LaTa7O19 in P-6c2 was studied in r2SCAN meta-GGA (remark: signs depend on the cell's orientation), where its electronic contribution to the Pockels coefficient r22 equals 0.07 pm/V.

In7GeIrO8 in F-43m was studied in r2SCAN meta-GGA (remark: signs depend on the cell's orientation), where its electronic contribution to the Pockels coefficient r41 equals -4.08 pm/V.

Within r2SCAN meta-GGA, CaLa2S4 in I-42d (remark: signs depend on the cell's orientation) is found to have an electronic contribution to the Pockels coefficient r41 of -0.47 pm/V and an electronic contribution to the Pockels coefficient r63 of -0.47 pm/V.

CsDySiS4 in P2_12_12_1 was studied in r²SCAN and r²SCAN+rVV10 (remark: signs depend on the cell's orientation), where its electronic contribution to the Pockels coefficient r52 equals 0.16 pm/V, its electronic contribution to the Pockels coefficient r63 equals 0.14 pm/V and its electronic contribution to the Pockels coefficient r41 equals 0.17 pm/V.

CaHfSi2O7 in C2 was studied in r2SCAN meta-GGA (remark: signs depend on the cell's orientation), where its electronic contribution to the Pockels coefficient r41 equals 0.36 pm/V, its electronic contribution to the Pockels coefficient r43 equals -0.25 pm/V, its electronic contribution to the Pockels coefficient r32 equals -0.26 pm/V, its electronic contribution to the Pockels coefficient r52 equals 0.36 pm/V, its electronic contribution to the Pockels coefficient r63 equals 0.35 pm/V and its electronic contribution to the Pockels coefficient r22 equals 0.38 pm/V.

Within r²SCAN and r²SCAN+rVV10, Ca2CdAs2 in Cmc2_1 (remark: signs depend on the cell's orientation) is found to have an electronic contribution to the Pockels coefficient r33 of 1.19 pm/V, an electronic contribution to the Pockels coefficient r51 of -0.54 pm/V, an electronic contribution to the Pockels coefficient r23 of 0.48 pm/V, an electronic contribution to the Pockels coefficient r13 of -0.52 pm/V and an electronic contribution to the Pockels coefficient r42 of 0.51 pm/V.

Within r2SCAN meta-GGA, ZnS in P3m1 (remark: signs depend on the cell's orientation) is found to have an electronic contribution to the Pockels coefficient r33 of -1.55 pm/V, an electronic contribution to the Pockels coefficient r22 of 0.83 pm/V, an electronic contribution to the Pockels coefficient r13 of 0.73 pm/V and an electronic contribution to the Pockels coefficient r51 of 0.73 pm/V.

MoO3 in Pna2_1 was studied in r2SCAN meta-GGA (remark: signs depend on the cell's orientation), where its electronic contribution to the Pockels coefficient r33 equals 1.04 pm/V, its electronic contribution to the Pockels coefficient r13 equals -0.13 pm/V, its electronic contribution to the Pockels coefficient r23 equals -0.34 pm/V, its electronic contribution to the Pockels coefficient r42 equals -0.26 pm/V and its electronic contribution to the Pockels coefficient r51 equals -0.09 pm/V.

InTaO4 in Pnc2 was studied in r2SCAN meta-GGA (remark: signs depend on the cell's orientation), where its electronic contribution to the Pockels coefficient r33 equals 0.49 pm/V, its electronic contribution to the Pockels coefficient r42 equals 0.36 pm/V, its electronic contribution to the Pockels coefficient r13 equals 0.29 pm/V, its electronic contribution to the Pockels coefficient r23 equals 0.34 pm/V and its electronic contribution to the Pockels coefficient r51 equals 0.32 pm/V.

SrAg2SnS4 in I222 was studied in r2SCAN meta-GGA (remark: signs depend on the cell's orientation), where its electronic contribution to the Pockels coefficient r52 equals -0.58 pm/V, its electronic contribution to the Pockels coefficient r41 equals -0.61 pm/V and its electronic contribution to the Pockels coefficient r63 equals -0.49 pm/V.

Within r2SCAN meta-GGA, ZnGa2SiAs4 in I-42m (remark: signs depend on the cell's orientation) is found to have an electronic contribution to the Pockels coefficient r63 of 3.12 pm/V and an electronic contribution to the Pockels coefficient r41 of 3.08 pm/V.

Within r2SCAN meta-GGA, monoclinic SrAl2O4 (remark: signs depend on the cell's orientation) is found to have an electronic contribution to the Pockels coefficient r22 of -0.01 pm/V, an electronic contribution to the Pockels coefficient r32 of 0.13 pm/V, an electronic contribution to the Pockels coefficient r52 of -0.01 pm/V, an electronic contribution to the Pockels coefficient r12 of -0.02 pm/V, an electronic contribution to the Pockels coefficient r61 of -0.02 pm/V and an electronic contribution to the Pockels coefficient r43 of 0.12 pm/V.

RbSnIO6 in P6_322 was studied in r2SCAN meta-GGA (remark: signs depend on the cell's orientation), where its electronic contribution to the Pockels coefficient r41 equals 0.00 pm/V.

Within r2SCAN meta-GGA, Mg2HgZnS4 in I-42m (remark: signs depend on the cell's orientation) is found to have an electronic contribution to the Pockels coefficient r63 of 1.61 pm/V and an electronic contribution to the Pockels coefficient r41 of 1.72 pm/V.

Within r2SCAN meta-GGA, MgGe(SO4)3 in R3c (remark: signs depend on the cell's orientation) is found to have an electronic contribution to the Pockels coefficient r33 of -0.45 pm/V, an electronic contribution to the Pockels coefficient r51 of -0.09 pm/V, an electronic contribution to the Pockels coefficient r22 of -0.30 pm/V and an electronic contribution to the Pockels coefficient r13 of -0.10 pm/V.

Within r2SCAN meta-GGA, Mg2InTaO6 in R3 (remark: signs depend on the cell's orientation) is found to have an electronic contribution to the Pockels coefficient r33 of 1.32 pm/V, an electronic contribution to the Pockels coefficient r51 of 0.12 pm/V, an electronic contribution to the Pockels coefficient r22 of -0.37 pm/V, an electronic contribution to the Pockels coefficient r13 of 0.12 pm/V, an electronic contribution to the Pockels coefficient r11 of -0.18 pm/V and an electronic contribution to the Pockels coefficient r41 of 0.00 pm/V.